- Zr<sub>2</sub>Ti<sub>4</sub>NbN<sub>7</sub> (#166), O atom occupying a N lattice site (site 2 of 4), x_O = 14.3%: r2SCAN+D3(BJ)-ATM density of states within about 0.4 eV of the Fermi energy 0.422 states/eV per atom
- ThNi<sub>2</sub>(0001) [P6/mmm] deposited on Mg<sub>3</sub>Sb<sub>2</sub>(10-11) [P-3m1]: r2SCAN+rVV10 shortest nearest-neighbour distance across the interface 2.44 angstrom, interface dipole Δ 1.58 eV
- manaksite (KNaMnSi<sub>4</sub>O<sub>10</sub>): r2SCAN+U magnitude of e²qQ/h at the Na site 3.86 MHz, highest ν<sub>NQR</sub>(Na) 2.19 MHz, EFG tensor eigenvalue V<sub>zz</sub> for Mn 5.84 ×10²¹ V/m², EFG asymmetry (Mn) 0.73, magnitude of e²qQ/h at the Mn site 46.6 MHz, highest ν<sub>NQR</sub>(Mn) 12.9 MHz
- BaAuSn<sub>2</sub> (#15): r2SCAN real part of the dielectric function at 633 nm 2.0, imaginary permittivity ε″ at 633 nm 21
- Fe<sub>2</sub>TiGa (#225), j: 1.0, double counting: fixed, bands: pbesol, kelvin: 600: PBEsol+DMFT at 600 K with J = 1 eV and a fixed double counting, paramagnetic DMFT gap in the paramagnetic phase 0.0 eV, DMFT mass renormalization 1.88, Sommerfeld coefficient γ per formula unit from DMFT 25.8 mJ/(mol K²), DMFT long-time local moment along one axis in the paramagnetic state, maximum over sites 0.74 μ_B, maximum instantaneous local moment along a single axis (DMFT) 1.97 μ_B
- Ag<sub>4</sub>ZnAl<sub>7</sub> (#164): r2SCAN reflectivity for light of wavelength 450 nm 73 %, reflectivity for light of wavelength 550 nm 75 %, reflectivity for light of wavelength 633 nm 81 %, reflectivity for light of wavelength 650 nm 81 %
- Cs<sub>2</sub>CuCdBr<sub>5</sub> (#36): r2SCAN+rVV10 volume 34.5 Å^3/atom
- YFeCuSi2 (I-4m2), Si migration by the interstitial mechanism, path: the easiest: r2SCAN on a learned potential's paths migration energy ΔE<sub>m</sub> 0.56 eV